Simulation summary

r2SCAN+rVV10 with HSE06 band edges run on TiAl(101) deposited on LaAlO3(11−20) finished: electron barrier = 1.02 eV
r2SCAN+rVV10 with HSE06 band edges run on triclinic NaP15 [No. 2], S incorporated on the P sublattice (SP), site 2i at 0.11 0.91 0.35 finished: zero phonon line (hole capture at charge 0) = 1.52 eV, mean phonon energy (hole capture at charge 0) = 21 meV